DFT results

We ran r2SCAN with HSE06 band edges on interstitial O in Cd3ZnO4 (space group Pmn21) (in the growth that favours it most) and found that its formation energy at the VBM for charge state +1 is 1.83 eV, its formation energy at the VBM for charge state 0 is 2.61 eV, its formation energy at the VBM for charge state -1 is 4.08 eV and its formation energy at the VBM for charge state -2 is 5.77 eV. We ran r2SCAN on the (110) surface plane of CdKRbO$_2$ (space group I4mm) (11.3 Å film) and found that its surface ionization potential is 4.1 eV. We ran r2SCAN+U on Cr$_3$CoP$_6$Te$_2$O$_{24}$ (space group P1) and found that its elastic tensor component C$_{24}$ is -4.7 GPa, its elastic tensor component C$_{25}$ is -6.5 GPa, its elastic tensor component C$_{26}$ is 1.3 GPa, its elastic tensor component C$_{34}$ is -5.0 GPa, its elastic tensor component C$_{35}$ is 0.0 GPa and its elastic tensor component C$_{36}$ is -4.2 GPa. When TlBa7(BO3)6 (space group R-3) is calculated with r2SCAN, the thallium electric field gradient (V$_{zz}$) is 10.9 ×10²¹ V/m², the Tl quadrupolar asymmetry parameter η$_Q$ is 0.00, the boron electric field gradient (V$_{zz}$) is 2.60 ×10²¹ V/m², the B quadrupolar asymmetry parameter η$_Q$ is 0.21, the magnitude of the B quadrupole coupling constant is 2.56 MHz and the highest-frequency B NQR line is 1.29 MHz. When AlPtW$_6$ (space group Pm$\bar{3}$) is calculated with r2SCAN+SOC, the heat of formation is 0.0 eV per atom. When Sr$_2$CmO$_4$ (space group Pbam) is calculated with r2SCAN, the strontium electric field gradient (V$_{zz}$) is -5.04 ×10²¹ V/m², the Sr quadrupolar asymmetry parameter η$_Q$ is 0.43, the magnitude of the Sr quadrupole coupling constant is 37.2 MHz and the highest-frequency Sr NQR line is 6.10 MHz. We ran PBEsol on Cs$_6$OSe$_2$ (space group P$\bar{3}$m1) (on the lattice of Cs6OPo2) and found that its average ε$_∞$ is 4.280 and its long-wavelength refractive index n$_∞$ averaged over polarisation directions is 2.069. We ran r2SCAN+rVV10 on the (11$\bar{2}$6) surface plane of NbCuF$_6$ (space group R$\bar{3}$) and found that its surface energy per unit area is 0.3 J/m². When the (110) surface of La5Ni6In11 (space group Cmmm) (ending in In over La and Ni and, on the other side, ending in La over Ni) is calculated with r2SCAN, the average surface energy is 1.12 J/m² and the average isotropic surface stress (positive = tensile) is 1.4 N/m. When Li (100) grown on LaBO$_3$ (101) is calculated with r2SCAN+rVV10 (remark: this method failed a lab check: work of separation), the interface separation energy is 0.90 J/m². When ZrHfPb$_2$O$_6$ (space group Fm$\bar{3}$m) (on the lattice of Pb2HfTiO6) is calculated with r2SCAN, the hole effective mass (harmonic mean over directions) is 0.452 mₑ. When Ni8ZnGe2 (space group Immm) is calculated with r2SCAN, the Ge 4p electron count per atom (filled states) is 3.2 and the band center ε_4p − E$_F$ of occupied Ge states is -4.59 eV.